First-principles data

| Crystal | Symmetry | System | Functional | Result |
|---|---|---|---|---|
| HfPtGa | P63mc | - | r2SCAN | mass per unit volume 13.16 g cm⁻³; decomposition energy ΔE_d (compound minus competing phases) 122 meV per atom; E_coh per atom 5.88 eV per atom; density of states at the Fermi energy 0.86 per eV per atom |
| ZrAsBr | P3m1 | nanosheet, 5-layer stack | PBE+D3(BJ) | energy of cleavage 0.49 J m⁻² |
| 2H-tungsten(IV) sulfide | - | nanosheet, 2-layer stack | rev-vdW-DF2 | energy of cleavage 0.38 J m⁻² |
| TaNbGe | P3m1 | - | rVV10 | DOS within ~0.2 eV of E_F 0.554 states/eV per atom; mean magnitude of the group velocity on the Fermi surface 3.823 10⁵ m/s |